Task: estimate the r²SCAN result for Ir3RuV4 (Pmc21).
Answer: formation energy from the elements -0.5 eV/atom

Q: What does r²SCAN+rVV10 give for Cl2OTc (Immm)?
A: The formation energy from the elements is -1.2 eV/atom.

Q: What does GGA-PBEsol give for CNb2S MAX phase (P63/mmc)?
A: The formation energy from the elements is -0.9 eV/atom.

Q: What does r²SCAN+rVV10 give for HN2P (P212121)?
A: The formation energy from the elements is -0.5 eV/atom.

Task: estimate the r²SCAN result for Mg2PdZn2 (C2/c).
Answer: formation energy from the elements -0.3 eV/atom

Q: What does r²SCANh give for ZnAlON (I41md)?
A: The formation energy from the elements is -1.5 eV/atom.

Task: estimate the r²SCAN result for W2CoPt (I4/mmm).
Answer: formation energy from the elements 0.0 eV/atom

Q: What does r²SCAN give for ScZr3 (Pm-3m) (no spin)?
A: The formation energy from the elements is 0.1 eV/atom.

Task: estimate the r²SCAN result for FePt6Zn (P4/mmm).
Answer: formation energy from the elements -0.3 eV/atom

Task: estimate the r²SCAN+rVV10 result for NiS5Sb2Zn (P21/c).
Answer: formation energy from the elements -0.5 eV/atom

Q: What does r²SCAN give for In2PdRu (P4/mmm)?
A: The formation energy from the elements is -0.3 eV/atom.

Q: What does r²SCAN+rVV10 give for a randomly mixed alloy of CdGe0.5Sn0.5As2 (I-42d)?
A: The formation energy from the elements is -0.2 eV/atom.